{"formula": "trigonal Cd3 Se1 Te5 Zn3", "sg": "No. 156", "xc": "LDA", "remark": "doubtful: the gap is so narrow that the bands may be inverted", "mean electron mass [m_e]": 0.07}
{"formula": "Ce4RuAt5", "sg": "C2/m", "xc": "r²SCAN+rVV10", "mean electron mass [m_e]": 3.30}
{"formula": "Sc3TeCl7", "sg": "P3m1", "xc": "r²SCAN+rVV10", "mean electron mass [m_e]": 2.20}
{"formula": "K2Al(SO4)F3", "sg": "Pbcn", "xc": "r²SCAN", "mean electron mass [m_e]": 0.55}
{"formula": "hexagonal As1 Cs1", "sg": "No. 189", "xc": "r²SCAN+rVV10", "mean electron mass [m_e]": 1.20}
{"formula": "triclinic C16H4F10N4", "sg": "No. 2", "xc": "rev-vdW-DF2", "mean electron mass [m_e]": 3.46}
{"formula": "tetragonal Cd1 Cl2 F2 Rb2", "sg": "No. 139", "xc": "r²SCAN", "mean electron mass [m_e]": 0.49}
{"formula": "triclinic C7H4FeN3O2S2", "sg": "No. 2", "xc": "r²SCAN+rVV10", "mean electron mass [m_e]": 45.00}
{"formula": "tetragonal Ca1 Co1 N1", "sg": "No. 131", "xc": "r²SCAN", "mean electron mass [m_e]": 0.28}
{"formula": "orthorhombic Br3 K1 Tl2", "sg": "No. 71", "xc": "GGA-PBEsol", "remark": "doubtful", "mean electron mass [m_e]": 0.53}
{"formula": "WOBr4", "sg": "I4", "xc": "rev-vdW-DF2", "mean electron mass [m_e]": 0.80}
{"formula": "PmCmV2O8", "sg": "I-4m2", "xc": "r²SCAN", "mean electron mass [m_e]": 1.10}
{"formula": "Bi4S4Br2ICl", "sg": "Fmm2", "xc": "LDA", "mean electron mass [m_e]": 0.17}
{"formula": "tetragonal Gd1 Na1 O1 Se1", "sg": "No. 119", "xc": "r²SCAN", "mean electron mass [m_e]": 0.79}
{"formula": "monoclinic Fr1 S8 Sc5", "sg": "No. 12", "xc": "r²SCAN", "mean electron mass [m_e]": 1.30}
{"formula": "monoclinic S6 Sb3 Tb1", "sg": "No. 11", "xc": "r²SCAN+rVV10", "mean electron mass [m_e]": 0.59}